| Compound | Space group | Method | Remark | Formation enthalpy [eV/atom] | expt. |
|---|---|---|---|---|---|
| VB2O4 | C2/c | r2SCAN+U | - | -2.55 | - |
| Al4GaIr3La2 | P-4m2 | r2SCAN | - | -0.82 | - |
| PdPt6Fe | Pmm2 | r2SCAN | doubtful: it includes the strain energy of another functional's geometry | -0.08 | - |
| Sr8PtBi5 | I-4 | r2SCAN+rVV10 | - | -1.03 | - |
| ordered AgGa0.25Al0.75 | C2/m | r2SCAN | - | 0.00 | - |
| Ru6UP4 | P-6m2 | r2SCAN | - | -0.76 | - |
| SbAs3Te6 | Cm | r2SCAN+rVV10 | - | -0.03 | - |
| ReTeS | F-43m | r2SCAN | - | -0.45 | - |
| Y2SrBaS5 | Pbam | r2SCAN | - | -2.43 | - |
| PdHg6Ag12Ge5S24 | P1 | r2SCANh | - | -0.27 | - |
| Fe2VSi | Fm-3m | r2SCAN | - | -0.36 | - |
| Ga2Bi5O12 | C2/m | r2SCAN | - | -1.36 | - |
| hexavanadium tridecaoxide (V6O13) | C2/m | vdW-DF3-opt2 | - | -2.53 | formation enthalpy = -1062 kcal/mol (298 K) |
| Cd2La3Sb3O14 | R-3m | r2SCAN | - | -2.39 | - |
| Al2PbGeO6 | C2/c | r2SCAN | - | -2.40 | - |
| PdHfSi | Pnma | PBEsol | - | -1.03 | - |
| LaInS2 | R-3m | vdW-DF3-opt2 | - | -1.38 | - |
| ordered ZnS0.2Se0.8 | I-4 | r2SCAN+D3(BJ)-ATM | - | -0.87 | - |
| RaGe7N10 | Pc | r2SCAN | - | -0.29 | - |
| Ag3Pd4Sb | I4/mmm | r2SCAN | - | -0.22 | - |
| SnZnCa2N | P4/mmm | MACE-MPA-0 (machine-learned potential) | - | -0.59 | - |
| Ca2Ni3PdP4 | P-4m2 | r2SCAN | - | -0.87 | - |
| W4InSe8 | F-43m | r2SCAN | - | -0.50 | - |
| SnSc6GeS4 | C2/m | r2SCAN+rVV10 | doubtful: it includes the strain energy of another functional's geometry | -1.72 | - |